Calculations on Cd2MnO6Pa (P-1, triclinic) with r2SCAN+U yield a magnetic moment of 0.00 μB/formula unit. Calculations on Cu4LaPt (F-43m, cubic) with r²SCAN yield a magnetic moment of 0.00 μB/formula unit. With r²SCAN, we obtain for MnGeO4 (Cmmm) a magnetic moment of 0.00 μB/formula unit. Calculations on As2Ba5C (P-1, triclinic) with r²SCAN (remark: the magnetic order is undecided) yield a magnetic moment of 0.00 μB/formula unit. Calculations on ErO9Ru3 (R-3m, rhombohedral) with r²SCAN (remark: 4f moments left out) yield a magnetic moment of 0.00 μB/formula unit. Calculations on BErFe (P4/nmm, tetragonal) with r2SCAN+rVV10 (remark: 4f moments left out; the magnetic order is undecided) yield a magnetic moment of 0.00 μB/formula unit. Calculations on CuKO3Sr2 (Pmma, orthorhombic) with r²SCAN yield a magnetic moment of 0.00 μB/formula unit. With r²SCAN, we obtain for InN2Zr3 (P63/mmc, hexagonal) a magnetic moment of 0.00 μB/formula unit.